PbB₂Se₄ (space group I422) by WC => unit-cell volume (14 atoms) 305.8 Å³
LiNiH₃ (space group Pm-3m) by PET-OMat-S (machine-learned potential) => unit-cell volume (5 atoms) 33.85 Å³, volume per atom 6.770 Å³
Bi₄Al₃GaO₁₂ (space group P-1) by r²SCAN+rVV10 => unit-cell volume 218.9 Å³, number of formula units Z 1, volume per atom 10.95 Å³
Ti4ZnC2S (space group P-6m2) by HSE06 => unit-cell volume (Z = 1) 104.2 Å³
ZrNbN₂ (space group R-3m) by r2SCAN => unit-cell volume (hexagonal axes) 136.3 Å³, number of formula units Z 3
Li₂FeF₄ (space group I4/m) by r²SCAN+U => unit-cell volume 197.5 Å³, number of formula units Z 2
ScZnAl2 (space group P4/mmm) by r2SCAN => unit-cell volume 67.04 Å³, number of formula units Z 1
RhAsSe (space group Pca2₁) by r2SCAN => unit-cell volume (Z = 4) 212.8 Å³
Sb2AlP3 (space group I-4m2) by LDA => unit-cell volume (12 atoms) 292.5 Å³
C₁₄H₁₀N₂OS (space group Pc) by r²SCAN+rVV10 => unit-cell volume (56 atoms) 563.9 Å³
HgGa₂S₄ (space group Ama2) by PET-MAD-S 1.6+D3(BJ) (machine-learned potential) => unit-cell volume (Z = 4) 629.9 Å³
Cu₂ZnSiSe₂S₂ (space group C2) by r2SCAN => unit-cell volume 310.9 Å³, number of atoms in the cell 16
Hf5CuSn3 (space group P63/mcm) by PBEsol => unit-cell volume 358.8 Å³, number of formula units Z 2, volume per atom 19.93 Å³
RbPbBr3 (space group R-3) by r²SCAN+rVV10 => unit-cell volume (hexagonal axes) 1206 Å³, number of formula units Z 6
HfRhPdAg (space group Pmmm) by SCAN => unit-cell volume 62.89 Å³, number of formula units Z 1, volume per atom 15.72 Å³
TaMoS₃Se (space group P3m1) by SCAN+rVV10 => unit-cell volume (Z = 1) 116.5 Å³, volume per atom 19.42 Å³
sulvanite-type Cu₃VTe₄ (space group P-43m) by r²SCAN+rVV10 => unit-cell volume 199.8 Å³, number of formula units Z 1, volume per atom 24.97 Å³
pyrochlore Bi₂Ir₂O₇ by LAK => unit-cell volume (Z = 8) 1151 Å³, volume per atom 13.08 Å³
AgMg₃Fe₂O₄(BO₃)₂ (space group Pbam) by r²SCAN+U => unit-cell volume 358.2 Å³, number of formula units Z 2, volume per atom 9.950 Å³
SrCaZn4 (space group Imm2) by r2SCAN => unit-cell volume 264.1 Å³, number of atoms in the cell 12, volume per atom 22.01 Å³
La₃Ge₃Cl₂ (space group C2/m) by r²SCAN+rVV10 => unit-cell volume 828.2 Å³, number of atoms in the cell 32
InAl4As2Sb3 (space group Cm) by LC-ωPBE => unit-cell volume (20 atoms) 527.7 Å³
InGa₃As₃P (space group R3m) by GFN1-xTB (tight binding) => unit-cell volume (hexagonal axes) 573.6 Å³, number of atoms in the cell 24, volume per atom 23.90 Å³
SrCaCr₂Bi₄ (space group P4mm) by LDA (remark: not the ground state; doubtful) => unit-cell volume 207.5 Å³, number of atoms in the cell 8